First-principles data

Q: What does r²SCAN+U give for MnTi$_3$V$_2$(PO$_4$)$_6$ (space group R3, #146)?
A: The 15 component of the elastic stiffness tensor in Voigt notation is -1.9 GPa.

Q: What does HSE06 with spin–orbit coupling give for hole transport in CaIn$_2$As$_2$ (space group R$\bar{3}$m, #166)?
A: The S (300 K, doping 1e+18 cm⁻³) is 312 μV/K, the S (300 K, doping 1e+19 cm⁻³) is 137 μV/K and the S (300 K, doping 1e+20 cm⁻³) is 39 μV/K.

Task: estimate the r²SCAN+rVV10 result for a film of La(0001) (P6$_3$/mmc) on ScCl$_3$(0001) (R$\bar{3}$).
Answer: shortest distance across the interface 3.11 Å and potential step due to the interface dipole -0.946 eV

Q: What does MACE-MPA-0 (machine-learned potential) give for ordered ZnSn$_{0.5}$Si$_{0.5}$N$_2$ (space group I$\bar{4}$, #82) (remark: without LO-TO splitting)?
A: The highest Γ-point phonon frequency is 733 1/cm.

Task: estimate the r²SCAN+DMFT at 600 K with a fixed double counting result for FeAl$_6$Ge$_2$ (space group P$\bar{6}$2m, #189).
Answer: relative DMFT spectral weight of the magnetic ions at the poorer gap edge (taken as 0 for no gap or a gap set by a wide band) 0.00 % and average long-lived magnetic moment of the Fe atoms from DMFT 0.14 Bohr magnetons

Q: What does r²SCAN with HSE06 band edges give for a vacancy on the O sublattice in In$_2$O(PO$_4$) (space group P$\bar{1}$, #2) (Wyckoff position 2i (0.26, 0.99, 0.04)) (remark: further charges may be stable)?
A: The zero-phonon line (ZPL) for hole capture at q = 0 is 1.75 eV, the Franck–Condon shift for hole capture at charge 0 is 1.16 eV, the mean phonon energy E$_{ph}$ for capture of a hole by the 0 charge state is 36 meV, the lower bound on the Huang–Rhys factor S for hole capture in charge state 0 is 32.2 and the crossing-point barrier for nonradiative multiphonon hole capture by the center in charge state 0 is 0.08 eV.

Q: What does r²SCAN give for KUBS$_4$ (space group P2$_1$/m, #11)?
A: The hull distance is 4 meV/atom, the cohesive energy per atom is 4.83 eV atom⁻¹, the theoretical density is 4.38 g cm⁻³ and the formation energy per atom including spin-orbit coupling is -1.355 eV atom⁻¹.

Q: What does r²SCAN give for Mg5Pt (space group Pmma)?
A: The interband ε$_2$ at 0.5 eV is 103, the interband ε$_2$ at 0.75 eV is 78, the interband ε$_2$ at 1 eV is 54, the interband ε$_2$ at 1.25 eV is 32, the interband ε$_2$ at 1.5 eV is 21 and the interband ε$_2$ at 2 eV is 8.7.

Task: estimate the r²SCAN result for a neutral vacancy on the N sublattice in CaSi$_7$N$_{10}$ (space group Pc, #7) (N-rich growth conditions).
Answer: ΔE$_f$ 4.75 eV

Task: estimate the GGA-PBEsol result for WNiPd$_3$ (space group Cm, #8).
Answer: average DOS within approximately ±0.4 eV of the Fermi level 0.794 states/eV per atom, Hill-averaged shear modulus G$_H$ 92.18 GPa, Hill-averaged Young's modulus 245.7 GPa, ω$_{max}$(Γ) of the simulation cell 236.5 1/cm, energy of mixing ΔE$_{mix}$ (reference states: WPd$_4$ and WNi$_4$, both in space group I4/m) 36.91 meV/atom and Poisson's ratio (Hill) 0.333

Task: estimate the r²SCAN with HSE06 band edges result for Cl on O's site in ZnC2O4 (space group P21/c) (site 4e at 0.2 0.2 0.82, in the growth that favours it most).
Answer: formation energy (E$_F$ = E$_g$/2) 2.33 eV

Q: What does r²SCAN+U give for CaFe$_2$(P$_2$O$_7$)$_2$ (space group P$\bar{1}$, #2)?
A: The density-of-states mass of conduction electrons is 11 m_0, the effective density of states in the conduction band at 300 K is 9.4e+20 per cm³, the energy offset of the next same-spin conduction band is 0.07 eV, the energy distance to the bottom of the conduction band of opposite spin is 0.31 eV, the effective mass of holes is 5.2 m_0 and the hole DOS mass m$_{dh}$ is 7.2 m_0.

Q: What does r²SCAN with spin–orbit coupling give for electrons in LaTiO2N (space group I212121)?
A: The S (600 K, doping 1e+18 cm⁻³) is -716 μV/K, the S (600 K, doping 1e+19 cm⁻³) is -518 μV/K, the S (600 K, doping 1e+20 cm⁻³) is -324 μV/K and the S (600 K, doping 1e+21 cm⁻³) is -149 μV/K.

Q: What does r²SCAN give for Ta$_2$MnFeIr$_2$Zn$_2$ (space group P$\bar{4}$m2, #115)?
A: The Ta–Fe nearest-neighbor distance is 2.63 Å, the Ta–Ir nearest-neighbor distance is 2.63 Å, the Fe–Zn nearest-neighbor distance is 2.65 Å, the Ir–Zn nearest-neighbor distance is 2.65 Å and the Mn–Zn nearest-neighbor distance is 2.68 Å.

Q: What does r²SCAN with HSE06 band edges give for a H interstitial defect in CaAs$_2$O$_6$ (space group P$\bar{3}$1m, #162) (at the chemical potential limit most favorable to the defect) (remark: further charges may be stable)?
A: The E$_{form}$ at the VBM (q = +1) is -2.43 eV, the E$_{form}$ at the VBM (q = 0) is 2.42 eV and the E$_{form}$ at the VBM (q = -1) is 7.06 eV.

Q: What does r²SCAN+rVV10 give for C20H24N2O6 (space group P-1)?
A: The electron effective mass m* is 3.40 m_0.